DFT results

r2SCAN+U gives Mg14CrVO16 in P4/mmm a valence-band separation E_v1 − E_v2 within the VBM spin channel of 0.52 eV. r2SCAN+rVV10 predicts that K2NpTe3 in C2/m has a valence-band separation E_v1 − E_v2 within the VBM spin channel of 0.00 eV. r2SCAN+U gives tetragonal La2CoO4 in I4/mmm a valence-band separation E_v1 − E_v2 within the VBM spin channel of 0.33 eV. r2SCAN meta-GGA predicts that Cs2Zn3NpF12 in R-3m has a valence-band separation E_v1 − E_v2 within the VBM spin channel of 0.07 eV and an absolute energy difference between the majority- and minority-spin VBMs of 0.26 eV. r2SCAN meta-GGA predicts that Cu2FeGeS4 in Pmn21 has a valence-band separation E_v1 − E_v2 within the VBM spin channel of 0.00 eV. r2SCAN+U predicts that PaTaVO6 in P-31c has a valence-band separation E_v1 − E_v2 within the VBM spin channel of 0.00 eV. r2SCAN+rVV10 gives KTlReCl6 in P-31c a valence-band separation E_v1 − E_v2 within the VBM spin channel of 0.01 eV.